First-principles data

r²SCAN+rVV10 predicts that orthorhombic Sc4PCl6 (#55) has an energy above the convex hull of 0.0 meV/atom, an E_coh of 4.82 eV atom⁻¹, a density of states at the Fermi level of 0.24 per eV per atom, a band-structure Sommerfeld coefficient γ_band of 6.1 mJ/(mol K²) and a crystal density of 2.61 g cm⁻³.
r²SCAN+U predicts that trigonal Sr3Mn2TiO9 (#164) has a phonon entropy at 50 K of 14 J/(mol K), a phonon entropy at 100 K of 66 J/(mol K), a phonon entropy at 200 K of 189 J/(mol K), a phonon entropy at 298 K of 297 J/(mol K), a phonon entropy at 600 K of 525 J/(mol K) and a phonon entropy at 1000 K of 708 J/(mol K).
PBEsol+DMFT predicts that Cr4Ga (I4/m) has a Sommerfeld coefficient γ of 11.590 mJ/(mol K²).
PBEsol+DMFT gives IrRu8 (I4/mmm) a Sommerfeld coefficient γ of 24.039 mJ/(mol K²).
PBEsol+DMFT gives tetragonal LaRh2P2 (#129) a Sommerfeld coefficient γ of 6.170 mJ/(mol K²).
r2SCAN predicts that hexagonal LaPd4Zn6 (#187) has an energy above the convex hull of 82 meV/atom, an E_coh of 3.16 eV atom⁻¹, a density of states at the Fermi level of 0.34 per eV per atom, a band-structure Sommerfeld coefficient γ_band of 8.8 mJ/(mol K²) and a crystal density of 8.58 g cm⁻³.
PBEsol+DMFT predicts that hexagonal Co3N (#187) has a Sommerfeld coefficient γ of 62.44 mJ/(mol K²).
PBEsol+DMFT gives orthorhombic NbGa (#63) a Sommerfeld coefficient γ of 1.330 mJ/(mol K²).
r²SCAN+U predicts that CrIrO4 (Cmmm) has an energy above the convex hull of 0.0 meV/atom, a density of states at the Fermi level of 0.36 per eV per atom, a band-structure Sommerfeld coefficient γ_band of 5.10 mJ/(mol K²), a crystal density of 8.35 g cm⁻³ and a DFT+SOC formation energy of -1.611 eV atom⁻¹.
PBEsol+DMFT predicts that monoclinic Sr2WTiO6 (#12) (under uniaxial strain of -1.6% in the [100] direction) has a Sommerfeld coefficient γ of 8.27 mJ/(mol K²).
r²SCAN+rVV10 gives trigonal PuBrCl (#156) an energy above the convex hull of 105 meV/atom, an E_coh of 4.17 eV atom⁻¹, a density of states at the Fermi level of 0.46 per eV per atom, a band-structure Sommerfeld coefficient γ_band of 3.24 mJ/(mol K²), a crystal density of 6.99 g cm⁻³ and a DFT+SOC formation energy of -1.944 eV atom⁻¹.
PBEsol+DMFT gives trigonal CoPdNi4 (#156) a Sommerfeld coefficient γ of 112.62 mJ/(mol K²).
PBEsol+DMFT predicts that trigonal NbMo2Se2Te4 (#156) (under biaxial strain of -3% in the (0001) plane) has a Sommerfeld coefficient γ of 10.395 mJ/(mol K²).
r2SCAN predicts that rhombohedral Ti3NbS6 (#148) has an energy above the convex hull of 87 meV/atom, an E_coh of 5.32 eV atom⁻¹, a density of states at the Fermi level of 0.49 per eV per atom, a band-structure Sommerfeld coefficient γ_band of 11.7 mJ/(mol K²) and a crystal density of 3.93 g cm⁻³.
r2SCAN predicts that CaAg4Al8Si (P4mm) has an energy above the convex hull of 21 meV/atom, an E_coh of 3.48 eV atom⁻¹, a density of states at the Fermi level of 0.27 per eV per atom, a band-structure Sommerfeld coefficient γ_band of 8.8 mJ/(mol K²) and a crystal density of 4.50 g cm⁻³.
r2SCAN gives Cr2FeIr (Immm) an energy above the convex hull of 101 meV/atom, an E_coh of 4.73 eV atom⁻¹, a density of states at the Fermi level of 0.74 per eV per atom, a band-structure Sommerfeld coefficient γ_band of 7.00 mJ/(mol K²), a crystal density of 10.99 g cm⁻³ and a DFT+SOC formation energy of -0.036 eV atom⁻¹.
r2SCAN gives orthorhombic Pd4AlSb (#62) an energy above the convex hull of 17 meV/atom, an E_coh of 4.39 eV atom⁻¹, a density of states at the Fermi level of 0.20 per eV per atom, a band-structure Sommerfeld coefficient γ_band of 2.76 mJ/(mol K²), a crystal density of 9.86 g cm⁻³ and a DFT+SOC formation energy of -0.626 eV atom⁻¹.
r2SCAN gives MgFeP (P4/nmm) an energy above the convex hull of 47 meV/atom, an E_coh of 3.78 eV atom⁻¹, a density of states at the Fermi level of 0.03 per eV per atom, a band-structure Sommerfeld coefficient γ_band of 0.24 mJ/(mol K²) and a crystal density of 4.16 g cm⁻³.
PBEsol+DMFT gives cubic ScTiIrNi(110) (#216) (film 8.8 angstroms in thickness) a Sommerfeld coefficient γ of 9.216 mJ/(mol K²).
Experimentally, SnS2 (P-3m1) has a heat capacity of 70.1 J/(mol K) (298.15 K). r²SCAN+rVV10, harmonic, at constant volume gives 4H-SnS2 (element: Sn) a constant-volume heat capacity at 298 K (r2SCAN, harmonic approximation) of 67.8 J/(mol K).
r2SCAN gives cubic MoNi4Pd (#216) an energy above the convex hull of 24 meV/atom, an E_coh of 4.75 eV atom⁻¹, a density of states at the Fermi level of 0.79 per eV per atom, a band-structure Sommerfeld coefficient γ_band of 11.22 mJ/(mol K²) and a crystal density of 10.22 g cm⁻³.
r²SCAN, harmonic gives orthorhombic NbNiSi (#62) (element: Ni) a r2SCAN ratio of the top to the bottom of the first phonon gap (1 if gapless) of 1.42, a r2SCAN-calculated energy of zero-point motion of 46.5 meV/atom, a S_vib(298 K, r2SCAN) of 73.2 J/(mol K), a mean vibration frequency of nickel atoms with the r²SCAN meta-GGA of 204 cm-1, a mean force constant of Ni (r2SCAN) of 162 N/m and a single-axis r.m.s. atomic displacement √⟨u²⟩ of Ni at T = 0 K (r2SCAN meta-GGA) of 0.0399 Å.
PBEsol+DMFT predicts that orthorhombic Mn4NbPtC2 (#71) has a Sommerfeld coefficient γ of 33.800 mJ/(mol K²).
r2SCAN gives monoclinic BaZr2O5 (#12) a constant-volume heat capacity at 50 K of 33.6 J/(mol K), a constant-volume heat capacity at 100 K of 76.0 J/(mol K), a constant-volume heat capacity at 200 K of 132.8 J/(mol K), a constant-volume heat capacity at 298 K of 160.0 J/(mol K), a constant-volume heat capacity at 600 K of 187.2 J/(mol K) and a constant-volume heat capacity at 1000 K of 195.2 J/(mol K).